Hf5Ir4Co (space group P4/mmm) / DFT-LDA (remark: not the ground state) / total magnetic moment per formula unit 0.00 μB
tetragonal Sr2Mn3Sb2O2 (space group I4/mmm) / r2SCAN meta-GGA / total magnetic moment per formula unit 0.00 μB
MnNi2 (space group Fd-3m) / r2SCAN+rVV10 (remark: not the ground state) / total magnetic moment per formula unit 5.20 μB
NbSCl (space group P-3m1) / r2SCAN+D4 / total magnetic moment per formula unit 0.00 μB
orthorhombic VWP2 (space group Pmc21) / r2SCAN meta-GGA / total magnetic moment per formula unit 0.00 μB
trigonal InGe2O6 (space group P-31m) / r2SCAN+rVV10 / total magnetic moment per formula unit 0.00 μB
rhombohedral BaThAs2 (space group R-3m) / r2SCAN+rVV10 / total magnetic moment per formula unit 0.00 μB
orthorhombic Bi3O2NBr2 (space group Imm2) / r2SCAN+rVV10 / total magnetic moment per formula unit 0.00 μB
Mg2HfTiN4 (space group I-4m2) / r2SCAN meta-GGA / total magnetic moment per formula unit 0.00 μB
GdHSe (space group P-6m2) / r2SCAN meta-GGA / total magnetic moment per formula unit 0.00 μB
beta-NaGaO2 / r2SCAN meta-GGA / total magnetic moment per formula unit 0.00 μB
cubic VPb3 (space group Pm-3n) / DFT (PBEsol) (remark: another spin order may be lower) / total magnetic moment per formula unit 3.20 μB
trigonal LiCo14Ni6 (space group P-3m1) / r2SCAN meta-GGA (remark: the magnetic order is undecided) / total magnetic moment per formula unit 29.32 μB
monoclinic HfNbSi2 (space group P21/m) / r2SCAN meta-GGA / total magnetic moment per formula unit 0.00 μB
trigonal Ni3Cl8 (space group P-3m1) / r2SCAN meta-GGA / total magnetic moment per formula unit 0.00 μB
pyrite-type PtSb2 (space group Pa-3) / r2SCAN+rVV10 / total magnetic moment per formula unit 0.00 μB
trigonal KCaMoCl6 (space group P-31c) / r2SCAN+U+rVV10 / total magnetic moment per formula unit 3.00 μB
tetragonal NaMnCl3 (space group I-4) / r2SCAN+U / total magnetic moment per formula unit 0.00 μB
orthorhombic CrNiRhIr (space group Pmm2) / r2SCAN meta-GGA / total magnetic moment per formula unit 0.58 μB
tetragonal Cs2HgCl2F2 (space group I4/mmm) / r2SCAN+rVV10 / total magnetic moment per formula unit 0.00 μB
ErRh2PtB (space group P4/mmm) / PBEsol+SOC (remark: another spin order may be lower) / total magnetic moment per formula unit 2.72 μB
Cu3Au-type NaPb3 / r2SCAN+rVV10 / total magnetic moment per formula unit 0.00 μB
orthorhombic BaTh2Se5 (space group Pmc21) / r2SCAN+rVV10 / total magnetic moment per formula unit 0.00 μB
tetragonal Sc6Sb5Te (space group P4/mmm) / r2SCAN meta-GGA / total magnetic moment per formula unit 0.00 μB